elpasolite CeCs2F6K / r2SCAN / unit cell volume 899.6 Å³ / number of atoms in the cell 40
Si3Sn5 [P-43m] / LDA / unit cell volume 220.0 Å³ / number of formula units Z 1
CdO6Sb2 [P-31m] / PBEsol / unit cell volume (Z = 1) 116.3 Å³ / volume per atom 12.92 Å³
Cd2Hg2O3S [P4/mmm] / MACE-MPA-0 (machine-learned potential) / unit cell volume (8 atoms) 131.6 Å³ / volume per atom 16.46 Å³
BaCu3O5Sr [Pm] / SevenNet-l3i5 (machine-learned potential) / unit cell volume (10 atoms) 145.6 Å³
As2Cr [C2/m] / HSE06 / unit cell volume (Z = 4) 175.6 Å³
Mo2Si3Ta2W [Ibam] / r2SCAN / unit cell volume 475.5 Å³ / number of formula units Z 4 / volume per atom 14.86 Å³
B4MoRe [P-6m2] / r2SCAN / unit cell volume 55.62 Å³ / number of formula units Z 1
SnGeSi [Imm2] / optB88-vdW / unit cell volume 139.0 Å³ / number of atoms in the cell 6
Ag3Ba2Se2Te2 [I4/mmm] / PET-MAD-S 1.6 (machine-learned potential) / unit cell volume 541.7 Å³ / number of atoms in the cell 18 / volume per atom 30.10 Å³
C11H15N3O6 [P-1] / r2SCAN+rVV10 / unit cell volume (70 atoms) 608.3 Å³ / volume per atom 8.690 Å³
Au2CHf4N [P-3m1] / r2SCAN / unit cell volume (8 atoms) 128.9 Å³
PdPtSi [P-62m] / r2SCAN / unit cell volume 129.7 Å³ / number of atoms in the cell 9
GdCu2P2 [I4/mmm] / SevenNet-l3i5 (machine-learned potential) / unit cell volume (10 atoms) 162.2 Å³ / volume per atom 16.22 Å³
H4NiTa3 [P4/mmm] / r2SCAN / unit cell volume 74.48 Å³ / number of atoms in the cell 8
CdCu2O3 [Pmmn] / r2SCAN / unit cell volume (12 atoms) 142.4 Å³